* intermetallic Pd5Cd (space group #65): r2SCAN E above hull 0.0 meV per atom, cohesive energy 3.80 eV per atom, N(E_F) 1.04 per eV per atom, bare electronic specific heat coefficient γ 14.70 mJ/(mol K²), ρ_calc 11.49 g/cm^3
* barium bismuth iodide (Ba2BiI) (space group #166): r2SCAN wavenumber of the lowest-lying optical phonon at the Brillouin zone centre (negative if imaginary) 50.66 cm^-1, α_V/3 (300 K) 21.50 ppm/K, mode-averaged Grüneisen parameter at T = 300 K 1.506, isobaric heat capacity C_p at T = 300 K 101.72 J/(mol K), standard entropy at 298.15 K 219.88 J/(mol K)